- Cd<sub>2</sub>SSe in P-4m2, #115, Se<sub>i</sub>, defect formation energy minimized over growth conditions: r2SCAN+rVV10 with HSE06 band edges ΔE<sub>f</sub>(q = +2) with the Fermi energy at the VBM 0.91 eV, ΔE<sub>f</sub>(q = +1) with the Fermi energy at the VBM 1.12 eV, ΔE<sub>f</sub>(q = 0) with the Fermi energy at the VBM 1.62 eV
- Hf<sub>2</sub>Ru in I4/mmm, #139: PET-OMAD-S (machine-learned potential) heat of formation -0.45 eV atom⁻¹
- AsBa<sub>4</sub> in Cm, #8: r2SCAN+rVV10 shear elastic modulus 7.7 GPa, Young's modulus E 19.7 GPa, lateral contraction ratio ν 0.29, volumetric mass density 4.15 g/cc, incompressibility K 14.9 GPa, universal elastic anisotropy (A<sub>U</sub>) 3.1
- rock-salt GaTe in Fm-3m: DFT-r2SCAN unit cell dimension a 5.852 Å, volumetric mass density 6.539 g/cc, average nearest-neighbour interatomic distance 2.926 Å, average nearest-neighbor distance around Ga (CN = 6) 2.926 Å; vs experiment: GaTe (monoclinic, C2/m): density = 5.44 g/cm³
- Li3Cu2Al4 in P-3m1: DFT-r2SCAN atomic volume 13.5 Å³ per atom
- LuScAl2O6 in Pmn21: DFT-HSE06 (remark: without LO-TO splitting) highest optical phonon frequency at Γ 738 cm^-1
- InPbRh<sub>3</sub>S<sub>2</sub> in R-3m, #166: HSE06 + spin-orbit coupling thermopower S (undoped, a direction, 300 K) -23 μV/K, thermopower S (undoped, a direction, 600 K) -28 μV/K, thermopower S (undoped, a direction, 900 K) -26 μV/K, Seebeck coefficient along c at zero doping and T = 300 K 8 μV/K, Seebeck coefficient along c at zero doping and T = 600 K 20 μV/K, Seebeck coefficient along c at zero doping and T = 900 K 35 μV/K
- (11-22)-oriented BaF<sub>6</sub>GaIn surface in P3m1, #156, terminated by half a layer of F over InF, from the bulk band edges: DFT-HSE06 CBM depth below vacuum 1.21 eV